Within r2SCAN meta-GGA, NaPb3Bi (space group I4mm) is found to have a total magnetic moment of 0.00 μB per formula unit.
TiSn2O4 (space group P42/mbc) was studied in DFT (PBEsol), where its total magnetic moment equals 0.00 μB per formula unit.
Within r2SCAN+U, AgV2O5 (space group C2) is found to have a total magnetic moment of 0.00 μB per formula unit.
Within r2SCAN+rVV10, BaInSb (space group P3m1) is found to have a total magnetic moment of 0.00 μB per formula unit.